Computed values

With r2SCAN, we obtain for triclinic yttrium scandium fluoride (YScF<sub>6</sub>) (space group P-1, No. 2) a formation energy of -4.31 eV/atom.

Calculations on HfGe2O6 (space group P-31m) with r²SCAN+rVV10 yield a formation energy of -2.54 eV/atom.

With r2SCAN, we obtain for hexagonal La<sub>5</sub>Sb<sub>3</sub>As (space group P6<sub>3</sub>/mcm, No. 193) a magnetic moment of 0.27 μB/atom.

Calculations on a nanosheet of niobium sulfide (NbS<sub>2</sub>) (2L, θ = 180°, S atop Nb) with SCAN yield a density of states within about 0.2 eV of the Fermi level of 0.554 states/eV per atom.

Calculations on orthorhombic lithium nickel oxide (LiNi<sub>2</sub>O<sub>4</sub>) (space group Imma, No. 74) with r²SCAN+U (remark: the magnetic order is undecided) yield a largest atomic moment of 1.40 μB, a size of the spin polarisation at Fermi level of 99 % and a lead of parallel spins over the best other order of 18 meV per magnetic atom.

With HSE06, we obtain for monoclinic lead erbium mercury selenide (Pb<sub>4</sub>Er<sub>4</sub>HgSe<sub>11</sub>) (space group C2/m, No. 12) (remark: 4f levels left out) a computed least direct gap of 2.25 eV.

With r2SCAN, we obtain for a nanosheet of tin oxide (SnO) (uniaxially strained by +3% along a shortest lattice vector) a mean distance to the nearest neighbour of 2.210 Å, a height between the outermost atoms of 2.351 Å, a shortest distance from O to its first shell of neighbours of 2.210 Å, a longest distance from O to its first shell of neighbours of 2.243 Å and a transverse strain in the plane of -2.904 %.

Calculations on hexagonal calcium gallium germanide (Ca<sub>2</sub>GaGe<sub>3</sub>) (space group P6<sub>3</sub>mc, No. 186) with r2SCAN yield a magnetic moment of 0.00 μB/atom.